Formula	Symmetry	Method	Result
Ca$_{2}$MnPt$_{4}$Ge$_{3}$	P$\bar{4}$m2, No. 115	r²SCAN	3d-projected local density of states at the Fermi level per eV per calcium atom 0.38; 3d-projected local density of states at the Fermi level per eV per manganese atom 0.36; 5d-projected local density of states at the Fermi level per eV per platinum atom 0.39; 4s-projected local density of states at the Fermi level per eV per germanium atom 0.049; 4p-projected local density of states at the Fermi level per eV per germanium atom 0.55
TiPd$_{8}$Sn$_{2}$	C2/m, No. 12	r²SCAN	3d-projected local density of states at the Fermi level per eV per titanium atom 1.08; 4d-projected local density of states at the Fermi level per eV per palladium atom 0.24; 5s-projected local density of states at the Fermi level per eV per tin atom 0.11; 5p-projected local density of states at the Fermi level per eV per tin atom 0.44
Cu$_{6}$Au$_{12}$Ge	R$\bar{3}$, No. 148	r²SCAN	3d-projected local density of states at the Fermi level per eV per copper atom 0.10; 5d-projected local density of states at the Fermi level per eV per gold atom 0.085; 4s-projected local density of states at the Fermi level per eV per germanium atom 0.078; 4p-projected local density of states at the Fermi level per eV per germanium atom 0.62
WNi$_{6}$Pt$_{5}$	Immm, No. 71	r²SCAN	5d-projected local density of states at the Fermi level per eV per tungsten atom 0.64; 3d-projected local density of states at the Fermi level per eV per nickel atom 0.95; 5d-projected local density of states at the Fermi level per eV per platinum atom 0.63
TaPt$_{3}$Zn$_{2}$	P4/mmm, No. 123	r²SCAN	5d-projected local density of states at the Fermi level per eV per tantalum atom 0.80; 5d-projected local density of states at the Fermi level per eV per platinum atom 0.21; 3d-projected local density of states at the Fermi level per eV per zinc atom 0.008
Nb$_{2}$Ni$_{2}$In	P4$_{2}$/mnm, No. 136	r²SCAN	4d-projected local density of states at the Fermi level per eV per niobium atom 0.84; 3d-projected local density of states at the Fermi level per eV per nickel atom 0.50; 5s-projected local density of states at the Fermi level per eV per indium atom 0.012; 5p-projected local density of states at the Fermi level per eV per indium atom 0.076
Sc$_{2}$NbN$_{3}$	Pnma, No. 62	r²SCAN	3d-projected local density of states at the Fermi level per eV per scandium atom 0.19; 4d-projected local density of states at the Fermi level per eV per niobium atom 0.86; 2p-projected local density of states at the Fermi level per eV per nitrogen atom 0.12
B2 HoZn	-	r²SCAN	5d-projected local density of states at the Fermi level per eV per holmium atom 1.54; 3d-projected local density of states at the Fermi level per eV per zinc atom 0.028
IrSi2	Cmce	r²SCAN	5d-projected local density of states at the Fermi level per eV per iridium atom 0.17; 3p-projected local density of states at the Fermi level per eV per silicon atom 0.10
VRhIr	Cmcm, No. 63	r²SCAN	3d-projected local density of states at the Fermi level per eV per vanadium atom 1.10; 4d-projected local density of states at the Fermi level per eV per rhodium atom 0.87; 5d-projected local density of states at the Fermi level per eV per iridium atom 0.66
ZrZnAl	P63/mmc	r²SCAN	4d-projected local density of states at the Fermi level per eV per zirconium atom 0.74; 3d-projected local density of states at the Fermi level per eV per zinc atom 0.016; 3p-projected local density of states at the Fermi level per eV per aluminum atom 0.13
Ba$_{3}$InBi$_{3}$	Pnma, No. 62	r2SCAN+rVV10	5d-projected local density of states at the Fermi level per eV per barium atom 0.003; 5s-projected local density of states at the Fermi level per eV per indium atom 0.007; 5p-projected local density of states at the Fermi level per eV per indium atom 0.003; 6s-projected local density of states at the Fermi level per eV per bismuth atom 0.00; 6p-projected local density of states at the Fermi level per eV per bismuth atom 0.015
NbW$_{3}$	Fm$\bar{3}$m, No. 225	r²SCAN	4d-projected local density of states at the Fermi level per eV per niobium atom 0.27; 5d-projected local density of states at the Fermi level per eV per tungsten atom 0.35
CoNi$_{6}$Zn	P4/mmm, No. 123	r²SCAN	3d-projected local density of states at the Fermi level per eV per cobalt atom 1.28; 3d-projected local density of states at the Fermi level per eV per nickel atom 0.57; 3d-projected local density of states at the Fermi level per eV per zinc atom 0.012
La$_{2}$IrCu	Amm2, No. 38	r²SCAN	5d-projected local density of states at the Fermi level per eV per lanthanum atom 0.99; 4f-projected local density of states at the Fermi level per eV per lanthanum atom 0.094; 5d-projected local density of states at the Fermi level per eV per iridium atom 0.30; 3d-projected local density of states at the Fermi level per eV per copper atom 0.073
HfMnRh6	P4/mmm	r²SCAN	5d-projected local density of states at the Fermi level per eV per hafnium atom 0.40; 3d-projected local density of states at the Fermi level per eV per manganese atom 0.46; 4d-projected local density of states at the Fermi level per eV per rhodium atom 0.88
Pd$_{2}$HfSb	P4/mmm, No. 123	r²SCAN	4d-projected local density of states at the Fermi level per eV per palladium atom 0.11; 5d-projected local density of states at the Fermi level per eV per hafnium atom 0.44; 5s-projected local density of states at the Fermi level per eV per antimony atom 0.032; 5p-projected local density of states at the Fermi level per eV per antimony atom 0.36
MoIr	P4/mmm, No. 123	r²SCAN	4d-projected local density of states at the Fermi level per eV per molybdenum atom 0.50; 5d-projected local density of states at the Fermi level per eV per iridium atom 0.30
Y$_{2}$Ni$_{3}$RuSi$_{4}$	P$\bar{4}$m2, No. 115	r²SCAN	4d-projected local density of states at the Fermi level per eV per yttrium atom 0.49; 3d-projected local density of states at the Fermi level per eV per nickel atom 0.23; 4d-projected local density of states at the Fermi level per eV per ruthenium atom 0.44; 3p-projected local density of states at the Fermi level per eV per silicon atom 0.20
cubic intermetallic HoCu₄Cd	F4̄3m	r²SCAN	5d-projected local density of states at the Fermi level per eV per holmium atom 0.69; 3d-projected local density of states at the Fermi level per eV per copper atom 0.11; 4d-projected local density of states at the Fermi level per eV per cadmium atom 0.007
Mg$_{6}$Au$_{5}$Zn	Immm, No. 71	r²SCAN	5d-projected local density of states at the Fermi level per eV per gold atom 0.043; 3d-projected local density of states at the Fermi level per eV per zinc atom 0.004
Ca$_{3}$PtGa$_{3}$Sn$_{2}$	P$\bar{6}$2m, No. 189	r²SCAN	3d-projected local density of states at the Fermi level per eV per calcium atom 0.18; 5d-projected local density of states at the Fermi level per eV per platinum atom 0.084; 4s-projected local density of states at the Fermi level per eV per gallium atom 0.048; 4p-projected local density of states at the Fermi level per eV per gallium atom 0.23; 5s-projected local density of states at the Fermi level per eV per tin atom 0.007; 5p-projected local density of states at the Fermi level per eV per tin atom 0.33
Mg$_{5}$In	Cmmm, No. 65	r²SCAN	5s-projected local density of states at the Fermi level per eV per indium atom 0.056; 5p-projected local density of states at the Fermi level per eV per indium atom 0.55
Ca$_{3}$Zn$_{3}$Al$_{8}$	Immm, No. 71	r²SCAN	3d-projected local density of states at the Fermi level per eV per calcium atom 0.43; 3d-projected local density of states at the Fermi level per eV per zinc atom 0.012; 3p-projected local density of states at the Fermi level per eV per aluminum atom 0.26
ZnGa$_{2}$Al$_{4}$	R$\bar{3}$m, No. 166	r²SCAN	3d-projected local density of states at the Fermi level per eV per zinc atom 0.013; 4s-projected local density of states at the Fermi level per eV per gallium atom 0.12; 4p-projected local density of states at the Fermi level per eV per gallium atom 0.24; 3p-projected local density of states at the Fermi level per eV per aluminum atom 0.23
Sr2Ni2Zn	C2/c	r²SCAN	4d-projected local density of states at the Fermi level per eV per strontium atom 0.39; 3d-projected local density of states at the Fermi level per eV per nickel atom 0.37; 3d-projected local density of states at the Fermi level per eV per zinc atom 0.011
Y2RuF2	I4/mmm	r²SCAN	4d-projected local density of states at the Fermi level per eV per yttrium atom 0.30; 4d-projected local density of states at the Fermi level per eV per ruthenium atom 0.15; 2p-projected local density of states at the Fermi level per eV per fluorine atom 0.014
SrNi$_{5}$P$_{3}$	Cmcm, No. 63	r²SCAN	4d-projected local density of states at the Fermi level per eV per strontium atom 0.26; 3d-projected local density of states at the Fermi level per eV per nickel atom 0.56; 3p-projected local density of states at the Fermi level per eV per phosphorus atom 0.34
Ba4PdBi	C2/c	r²SCAN	5d-projected local density of states at the Fermi level per eV per barium atom 0.69; 4d-projected local density of states at the Fermi level per eV per palladium atom 0.039; 6s-projected local density of states at the Fermi level per eV per bismuth atom 0.016; 6p-projected local density of states at the Fermi level per eV per bismuth atom 0.21
Fe$_{4}$Ir$_{2}$AlSi	P$\bar{4}$m2, No. 115	r²SCAN	3d-projected local density of states at the Fermi level per eV per iron atom 0.61; 5d-projected local density of states at the Fermi level per eV per iridium atom 0.45; 3p-projected local density of states at the Fermi level per eV per aluminum atom 0.15; 3p-projected local density of states at the Fermi level per eV per silicon atom 0.16
YFe$_{3}$CoB	P6/mmm, No. 191	r²SCAN	4d-projected local density of states at the Fermi level per eV per yttrium atom 0.31; 3d-projected local density of states at the Fermi level per eV per iron atom 0.43; 3d-projected local density of states at the Fermi level per eV per cobalt atom 0.45; 2p-projected local density of states at the Fermi level per eV per boron atom 0.12
Hf$_{2}$CoAl$_{3}$	P6$_{3}$/mmc, No. 194	r²SCAN	5d-projected local density of states at the Fermi level per eV per hafnium atom 1.03; 3d-projected local density of states at the Fermi level per eV per cobalt atom 0.38; 3p-projected local density of states at the Fermi level per eV per aluminum atom 0.11